hexagonal LiIr (P-6m2) was studied in SCAN, where its unit cell volume (2 atoms) equals 25.81 Å³ and its volume per atom equals 12.90 Å³.
Within PBEsol, K2Cu3Br5 (C2/m) is found to have a unit cell volume (20 atoms) of 491.2 Å³ and a volume per atom of 24.56 Å³.
trigonal NaVTeO6 (P-31c) was studied in r2SCAN, where its unit cell volume equals 227.9 Å³ and its number of formula units Z equals 2.
Within HSE06, LuBiO4 (P21/c) is found to have a unit cell volume (Z = 4) of 314.9 Å³.
Within r2SCAN, PrMo2Si2C (P4/mmm) is found to have a unit cell volume of 97.08 Å³ and a number of atoms in the cell of 6.
Within r2SCAN, tetragonal V8Cr (I4/mmm) is found to have a conventional cell volume (18 atoms) of 236.5 Å³ and a volume per atom of 13.14 Å³.
tetragonal Pb3HfSn2O9 (P4/mmm) was studied in SevenNet-l3i5 (machine-learned potential), where its cell volume (15 atoms) equals 212.1 Å³.
tetragonal In3GaTe4 (I-42m) was studied in PBE, where its cell volume (16 atoms) equals 518.8 Å³ and its volume per atom equals 32.42 Å³.